DFT results

Formula	Space group	Method	Result
Hf3InPbB2N	R3m, #160	r2SCAN meta-GGA	unit-cell volume (hexagonal axes, 24 atoms) 378.2 Å³
HfSi23O48	C2/m	r2SCAN0	volume of the unit cell 1126 Å³; number of formula units Z 2
PbLaScO4	I4mm, #107	DFT (PBE)	volume of the unit cell (Z = 2) 211.6 Å³
Mg4Ni	I4/m	revTPSS	unit-cell volume 186.0 Å³; number of formula units Z 2
Mg3Pd4Sb	Im-3m, #229	r2SCAN meta-GGA	cell volume 261.0 Å³; number of atoms in the cell 16
GaAlSb2	Cm, #8	PET-MAD-S 1.6 (machine-learned potential)	cell volume V 467.7 Å³; number of atoms in the cell 16
Rb2PdH4	P42/mnm	r2SCAN meta-GGA	unit cell volume (14 atoms) 295.0 Å³
MnCmO3	Pnma, #62	r2SCAN+U	unit cell volume 239.2 Å³; number of atoms in the cell 20
K2CO3	P21/c	r2SCAN meta-GGA	cell volume V 372.0 Å³; number of atoms in the cell 24
TiO2	P3_221, #154	DFT (PBEsol)	unit cell volume (9 atoms) 177.3 Å³
Nb3Mo2VC2N4	Cm, #8	DFT (PBEsol)	unit cell volume 244.9 Å³; number of formula units Z 2; volume per atom 10.20 Å³
Nb3Ru5Co4	Pmmm, #47	r2SCAN meta-GGA	unit cell volume 159.7 Å³; number of atoms in the cell 12
AgCu2PO4	P-1, #2	r2SCAN+rVV10	unit cell volume 375.0 Å³; number of formula units Z 4
Pt3Pd2Zn4	P-3m1, #164	r2SCAN+D3(BJ)-ATM	conventional cell volume 127.2 Å³; number of atoms in the cell 9
Mn2Sn3O8	C2/m, #12	r2SCAN+U	unit cell volume 338.3 Å³; number of formula units Z 2
GdB6	Pm-3m	r2SCAN meta-GGA	conventional cell volume (7 atoms) 69.09 Å³
NaSrAsO4	P61	r2SCAN meta-GGA	cell volume 630.4 Å³; number of atoms in the cell 42
PdSi2	Pnnm	HSE06 hybrid DFT	cell volume V (Z = 2) 93.82 Å³; volume per atom 15.64 Å³
La4NiO8	Cmmm, #65	r2SCAN meta-GGA	unit cell volume (26 atoms) 357.6 Å³
Mg2Nb2C	P-3m1, #164	r2SCAN meta-GGA	unit cell volume (Z = 1) 86.15 Å³
Ti2ZnSn	C2/m, #12	HSE06 hybrid DFT	unit cell volume (Z = 2) 136.7 Å³
LaRhGa2	Cmmm, #65	r2SCAN meta-GGA	unit-cell volume 333.3 Å³; number of atoms in the cell 16
auricupride (Cu3Au)	-	r2SCAN meta-GGA	conventional cell volume (Z = 1) 52.00 Å³; volume per atom 13.00 Å³
ThO2	Fm-3m	DFT (PBEsol)	unit cell volume (12 atoms) 172.0 Å³
RbCuO	I4/mmm	PET-OMAD-S (machine-learned potential)	unit cell volume 513.3 Å³; number of atoms in the cell 24
Ti2Cu3Al3	Pmmm, #47	r2SCAN meta-GGA	volume of the unit cell 112.9 Å³; number of formula units Z 1; volume per atom 14.11 Å³
YRu2CP	Cmcm, #63	r2SCAN+SOC	volume of the unit cell (20 atoms) 291.2 Å³
SrGe2Si2	P-3m1, #164	r2SCAN meta-GGA	unit-cell volume 114.6 Å³; number of atoms in the cell 5; volume per atom 22.92 Å³
Mg4Te3Se	P-4m2, #115	r2SCAN+rVV10	conventional cell volume 251.1 Å³; number of formula units Z 1
CaSc2Au3	P4/mmm, #123	r2SCAN meta-GGA	volume of the unit cell (6 atoms) 123.9 Å³; volume per atom 20.65 Å³
CdGa4Te8	P-42m	r2SCAN meta-GGA	unit cell volume 441.0 Å³; number of atoms in the cell 13
Zr2ZnN	Cmcm, #63	r2SCAN meta-GGA	unit cell volume 249.7 Å³; number of atoms in the cell 16